Computed values

crystal & space group & functional & result \\
\hline
monoclinic TlGd(CO$_3$)$_2$ & C2/c & DFT (r2SCAN) & mean Bader charge on thallium atoms 0.85 e; mean Bader charge on gadolinium atoms 2.30 e; mean Bader charge on carbon atoms 2.36 e; mean Bader charge on oxygen atoms -1.31 e \\
orthorhombic Ti$_2$PdZn$_3$ & Fmmm & DFT (r2SCAN) & mean Bader charge on titanium atoms 1.20 e; mean Bader charge on palladium atoms -1.18 e; mean Bader charge on zinc atoms -0.40 e \\
CuAu5In2 & Pbam & DFT (r2SCAN) & mean Bader charge on copper atoms 0.35 e; mean Bader charge on gold atoms -0.42 e; mean Bader charge on indium atoms 0.89 e \\
rhombohedral K$_2$Mn(OH)$_6$ & R$\bar{3}$ & r2SCAN+U & mean Bader charge on potassium atoms 0.87 e; mean Bader charge on manganese atoms 2.05 e; mean Bader charge on oxygen atoms -1.21 e; mean Bader charge on hydrogen atoms 0.58 e \\
tetragonal Y$_3$Pt$_{12}$Sn & P4/mmm & DFT (r2SCAN) & mean Bader charge on yttrium atoms 1.80 e; mean Bader charge on platinum atoms -0.55 e; mean Bader charge on tin atoms 1.24 e \\
orthorhombic MgZnPdO$_4$ & Imma & DFT (r2SCAN) & mean Bader charge on magnesium atoms 1.75 e; mean Bader charge on zinc atoms 1.34 e; mean Bader charge on palladium atoms 1.47 e; mean Bader charge on oxygen atoms -1.14 e \\
orthorhombic La$_2$YRh & Cmcm & DFT (r2SCAN) & mean Bader charge on lanthanum atoms 0.60 e; mean Bader charge on yttrium atoms 0.95 e; mean Bader charge on rhodium atoms -2.14 e \\
hexagonal GaTi$_4$N$_3$ & P6$_3$/mmc & DFT (r2SCAN) & mean Bader charge on gallium atoms -0.98 e; mean Bader charge on titanium atoms 1.63 e; mean Bader charge on nitrogen atoms -1.85 e \\
rhombohedral Sr$_2$Au$_{12}$Zn$_5$ & R$\bar{3}$m & DFT (r2SCAN) & mean Bader charge on strontium atoms 1.49 e; mean Bader charge on gold atoms -0.45 e; mean Bader charge on zinc atoms 0.49 e \\
monoclinic Sr$_2$PuRuO$_6$ & P2$_1$/c & r2SCAN+U & mean Bader charge on strontium atoms 1.62 e; mean Bader charge on plutonium atoms 2.34 e; mean Bader charge on ruthenium atoms 1.86 e; mean Bader charge on oxygen atoms -1.24 e \\
AcCuSbH & P3m1 & DFT (r2SCAN) & mean Bader charge on actinium atoms 1.82 e; mean Bader charge on copper atoms -0.12 e; mean Bader charge on antimony atoms -1.13 e; mean Bader charge on hydrogen atoms -0.57 e \\
monoclinic Tl$_3$La$_2$TbS$_6$ & C2/m & r2SCAN+rVV10 & mean Bader charge on thallium atoms 0.60 e; mean Bader charge on lanthanum atoms 1.91 e; mean Bader charge on terbium atoms 1.94 e; mean Bader charge on sulfur atoms -1.26 e \\
tetragonal Zn$_2$NF (zinc nitride fluoride) & I$\bar{4}$2d & DFT (r2SCAN) & mean Bader charge on zinc atoms 1.16 e; mean Bader charge on nitrogen atoms -1.49 e; mean Bader charge on fluorine atoms -0.82 e \\
tetragonal LaY$_3$Ag$_4$ & P4/mmm & DFT (r2SCAN) & mean Bader charge on lanthanum atoms 1.24 e; mean Bader charge on yttrium atoms 1.60 e; mean Bader charge on silver atoms -1.51 e \\
orthorhombic Sc$_2$ZrRu$_3$Si$_3$ & Amm2 & DFT (r2SCAN) & mean Bader charge on scandium atoms 1.57 e; mean Bader charge on zirconium atoms 1.63 e; mean Bader charge on ruthenium atoms -0.97 e; mean Bader charge on silicon atoms -0.62 e \\
Rh2IrZn8 & Immm & DFT (r2SCAN) & mean Bader charge on rhodium atoms -0.77 e; mean Bader charge on iridium atoms -1.11 e; mean Bader charge on zinc atoms 0.33 e \\
Ti2Si2O7 & C2/m & r2SCAN+U & mean Bader charge on titanium atoms 2.12 e; mean Bader charge on silicon atoms 3.34 e; mean Bader charge on oxygen atoms -1.56 e \\
orthorhombic LaIrPtIn$_5$ & Imm2 & DFT (r2SCAN) & mean Bader charge on lanthanum atoms 1.64 e; mean Bader charge on iridium atoms -1.53 e; mean Bader charge on platinum atoms -1.47 e; mean Bader charge on indium atoms 0.27 e \\
KCu6P2 & P4/mmm & DFT (r2SCAN) & mean Bader charge on potassium atoms 0.80 e; mean Bader charge on copper atoms 0.12 e; mean Bader charge on phosphorus atoms -0.75 e \\
tetragonal SrCa$_4$La & P4/mmm & DFT (r2SCAN) & mean Bader charge on strontium atoms 0.75 e \\
hexagonal Sc$_8$IrGa$_3$ & P6$_3$mc & DFT (r2SCAN) & mean Bader charge on scandium atoms 1.36 e; mean Bader charge on iridium atoms -3.63 e; mean Bader charge on gallium atoms -2.43 e \\
Sm2Rh3Ge5 & Ibam & DFT (r2SCAN) & mean Bader charge on samarium atoms 1.60 e; mean Bader charge on rhodium atoms -0.84 e; mean Bader charge on germanium atoms -0.14 e \\
rhombohedral Na$_2$TlCrBr$_6$ & R3 & r2SCAN+U+rVV10 & mean Bader charge on sodium atoms 0.87 e; mean Bader charge on thallium atoms 0.69 e; mean Bader charge on chromium atoms 1.51 e; mean Bader charge on bromine atoms -0.66 e \\
monoclinic PbYbBr$_4$ & P2/m & r2SCAN+rVV10 & mean Bader charge on lead atoms 1.16 e; mean Bader charge on ytterbium atoms 1.56 e; mean Bader charge on bromine atoms -0.68 e \\
triclinic Al$_{11}$O$_{15}$N & P1 & DFT (r2SCAN) & mean Bader charge on aluminum atoms 2.58 e; mean Bader charge on oxygen atoms -1.73 e; mean Bader charge on nitrogen atoms -2.43 e \\
tetragonal NbNi$_6$Al & P4/mmm & DFT (r2SCAN) & mean Bader charge on niobium atoms 1.29 e; mean Bader charge on nickel atoms -0.54 e; mean Bader charge on aluminum atoms 1.97 e \\
DyNi2Ge2 & I4/mmm & DFT (r2SCAN) & mean Bader charge on dysprosium atoms 1.65 e; mean Bader charge on nickel atoms -0.35 e; mean Bader charge on germanium atoms -0.47 e \\
KLiNp2Cl8 & P-1 & r2SCAN+U & mean Bader charge on potassium atoms 0.86 e; mean Bader charge on lithium atoms 0.93 e; mean Bader charge on neptunium atoms 2.12 e; mean Bader charge on chlorine atoms -0.75 e \\
monoclinic Ni$_4$CuAl$_2$ & P2$_1$/m & DFT (r2SCAN) & mean Bader charge on nickel atoms -0.83 e; mean Bader charge on copper atoms -0.50 e; mean Bader charge on aluminum atoms 1.91 e \\
orthorhombic Na$_3$CuH$_4$ & Pmn2$_1$ & DFT (r2SCAN) & mean Bader charge on sodium atoms 0.82 e; mean Bader charge on copper atoms 0.12 e; mean Bader charge on hydrogen atoms -0.65 e \\
orthorhombic Ca$_6$Ni$_2$Cu & Immm & DFT (r2SCAN) & mean Bader charge on calcium atoms 1.13 e; mean Bader charge on nickel atoms -1.91 e; mean Bader charge on copper atoms -2.11 e \\
ZrTa2Mn3 & P4/mmm & DFT (r2SCAN) & mean Bader charge on zirconium atoms 1.18 e; mean Bader charge on tantalum atoms 0.69 e; mean Bader charge on manganese atoms -0.86 e \\